First-principles data

Crystal  Symmetry  Functional  Result
SrCuH2F8  P-1  r²SCAN  cell volume 138.2 Å³; number of atoms in the cell 12
pyrite-type PbO2  -  revM06  cell volume (12 atoms) 149.6 Å³; volume per atom 12.47 Å³
CsPtO6I  P312  r²SCAN  cell volume 160.2 Å³; number of atoms in the cell 9; volume per atom 17.80 Å³
PmOCl  P4/nmm  r²SCAN  cell volume (Z = 2) 109.3 Å³
Hg2Zn3S2Se3  Imm2  PET-OMat-S (machine-learned potential)  cell volume (20 atoms) 496.1 Å³
Hg3Be2Se4Te  R3m  r²SCAN  cell volume (hexagonal axes, Z = 3) 766.2 Å³
orthorhombic PtSi  -  r²SCAN  cell volume (8 atoms) 120.6 Å³
EuGaGe  P63/mmc  GGA-PBEsol  cell volume 261.9 Å³; number of atoms in the cell 12
rock-salt HfC  Fm-3m  r²SCAN  cell volume 99.94 Å³; number of atoms in the cell 8
Mg2SnSiAs4  I-4  r²SCAN  cell volume 407.0 Å³; number of atoms in the cell 16; volume per atom 25.44 Å³
La2SiO4(CN2)  P21/c  r²SCAN  cell volume (40 atoms) 537.6 Å³
Ga3Al2N4P  R3m  PET-OMAD-S (machine-learned potential)  cell volume (hexagonal axes) 372.6 Å³; number of formula units Z 3
CdI2-type PtO2  -  r2SCAN+rVV10  cell volume (3 atoms) 33.97 Å³
CsNH2SO3  Pnma  r²SCAN  cell volume (32 atoms) 481.6 Å³; volume per atom 15.05 Å³
Rb5Ca2Y5Se12  Pm  r2SCAN+rVV10  cell volume 1422 Å³; number of atoms in the cell 48
FeB  P-6m2  LDA  cell volume (2 atoms) 15.62 Å³